1. La2NiGaO6 in C2/m, No. 12: r2SCAN+U total magnetic moment 1.0 μB per formula unit